Simulation summary

DFT-HSE06 predicts that hydrogen in an interstitial position in tetragonal AZTS (Ag2ZnSnS4) in I-42m has an E(+1/-1) - E_VBM of 1.19 eV and an E_CBM - E(+1/-1) of 0.15 eV.
DFT-HSE06 predicts that interstitial O in amorphous Si4O5N2 (mean over sites) (remark: this method failed its lab check in oxides; a learned potential made the glass; HSE06 spreads holes too much in silica; only 3 of 6 sites gave a value) has a U_eff (q = 0) of 2.65 eV.
DFT-PBEsol gives iron replacing cadmium in orthorhombic cadmium diphosphide (x_Fe = 25%) (remark: doubtful: the moment doesn't fit the electron count, so bands are partly filled on this k-mesh) a total spin moment ms of the cell of 3.893 Bohr magnetons and a highest spin magnetic moment among all atomic sites of 2.775 Bohr magnetons.
r2SCAN+rVV10 predicts that Pm-3m LuMg(110) on Pnma Pt3Ge2(100) has an interfacial work of separation of 3.81 J/m², a shortest nearest-neighbor distance across the interface of 2.62 Å and a work function difference (LuMg minus Pt3Ge2) of -1.16 eV.
r2SCAN+SOC gives the (010) surface of TiAlNb2C4 in C2/m (6.2 Å film) a density of states N(E) averaged over approximately EF ± 0.2 eV of 0.329 states/eV per atom.
DFT-r2SCAN gives tetragonal Co8Ir in I4/mmm a theoretical density of 10.77 g/cc, a cohesive energy of 4.98 eV atom⁻¹ and a D(EF) of 0.71 per eV per atom.
r2SCAN+D3(BJ) predicts that a sheet of LiC12 in P6/mmm (1 layer) has a WF of 3.3 eV.
DFT-r2SCAN predicts that monoclinic Sr3PdZn in P21/m has a real permittivity ε′ at 633 nm of -5.2 and an imaginary relative permittivity (2nk) at 633 nm of 9.9.